DFT results

a cubic BaSnO3(100)/tetragonal BaMoO4(001) stack was studied in r²SCAN+rVV10, where its work of separation W_sep equals 1.15 J/m2, its minimum interfacial distance equals 2.24 Å and its interface dipole equals 0.337 eV.
Within r²SCAN+rVV10, the 193Ir Mössbauer spectrum of In6IrSe2S (#1) is found to have an iridium isomer shift referenced to metallic iridium of -0.27 mm/s.
Ti4Fe (I4/m) was studied in PBEsol, where its formation energy per atom equals -0.17 eV/atom.
YWMnSi2 (#119) was studied in r2SCAN, where its average volume of yttrium atoms by Bader partitioning equals 14.9 Å3, its average volume of tungsten atoms by Bader partitioning equals 19.3 Å3, its average volume of manganese atoms by Bader partitioning equals 12.8 Å3 and its average volume of silicon atoms by Bader partitioning equals 19.1 Å3.
Within HSE06 + SOC, holes in In2AlN3 (Cmc21) is found to have a Seebeck coefficient (1e+18 cm⁻³ doping, 900 K) of 798 uV/K, a Seebeck coefficient (1e+19 cm⁻³ doping, 900 K) of 600 uV/K, a Seebeck coefficient (1e+20 cm⁻³ doping, 900 K) of 402 uV/K and a Seebeck coefficient (1e+21 cm⁻³ doping, 900 K) of 213 uV/K.
Within r2SCAN, Ca2AuZn4Si3 (#115) is found to have a cell volume per atom of 18.1 Å^3/atom.
body-centered cubic Rb was studied in AM05, where its a equals 5.675 Å. Measurements on it find a = 5.62 Å (bcc, A2, 100 K).
Within HSE06+D3, C4H8N2O2Se (#2) (-1% biaxial strain in the (010) plane) (remark: doubtful: the cell may not be fully relaxed) is found to have a directional harmonic mean hole mass ⟨1/m_h*⟩⁻¹ of 3.573 mₑ.
TiAg3 (#129) was studied in r2SCAN, where its compression modulus equals 108 GPa.
Within r2SCAN, Ca2Cu2Ag (P4/mbm) is found to have a CIELAB lightness L* of 87, a color coordinate a* of -6, a b* of 11 and a C*_ab of 13.
Ga2AlSbAs2 (#8) was studied in r2SCAN (remark: without LO-TO splitting), where its highest optical phonon frequency at Γ equals 353 1/cm.
Within r2SCAN, Y2Rh3IrP4 (#115) is found to have a zz component of the Y electric-field-gradient tensor in its principal axis system of 0.46 ×10²¹ V/m².
Within r2SCAN, Sc3ZrRu4 (R-3m) is found to have an imaginary part of the interband dielectric function at 0.5 eV of 40, an imaginary part of the interband dielectric function at 0.75 eV of 18, an imaginary part of the interband dielectric function at 1 eV of 6.9, an imaginary part of the interband dielectric function at 1.25 eV of 4.5, an imaginary part of the interband dielectric function at 1.5 eV of 8.9 and an imaginary part of the interband dielectric function at 2 eV of 14.
Within r2SCAN, Li4(BH4)(NH2)3 (#199) is found to have an ion-clamped dielectric constant of 2.54, an ionic dielectric constant of 3.15, a refr. index of 1.59, a birefringence of 0.000, a sub-bandgap reflectance of 0.052 and an optical polarizability of 11.6 Å³ per formula unit.
Ni4Rh2Pt3 (#12) was studied in r²SCAN + SOC, where its spin contribution to the magnetization equals 0.63 T.
Ag2Zn2Sn (P4/mbm) was studied in r2SCAN, where its compression modulus equals 81 GPa.